## Cu2AgZn8 (C2/m)
r2SCAN meta-GGA results
Cu–Zn nearest-neighbor distance: 2.57 Å
first-neighbor distance r(Zn–Zn): 2.60 Å
Ag–Zn nearest-neighbor distance: 2.74 Å

## tetragonal Mg4Pt15Sn (P4/mmm, no. 123)
r2SCAN meta-GGA results
Mg–Pt nearest-neighbor distance: 2.77 Å
first-neighbor distance r(Pt–Pt): 2.77 Å
Pt–Sn nearest-neighbor distance: 2.79 Å

## Ca(OH)I (C2/m)
r²SCAN+rVV10 results
O–H nearest-neighbor distance: 0.97 Å
Ca–O nearest-neighbor distance: 2.32 Å
H–I nearest-neighbor distance: 2.94 Å

## monoclinic C10H6Cl4CuI2N2 (C2/m, no. 12)
r²SCAN+rVV10 results
C–H nearest-neighbor distance: 1.08 Å
C–N nearest-neighbor distance: 1.34 Å
first-neighbor distance r(C–C): 1.38 Å
C–Cl nearest-neighbor distance: 1.71 Å
Cu–N nearest-neighbor distance: 2.03 Å
C–I nearest-neighbor distance: 2.09 Å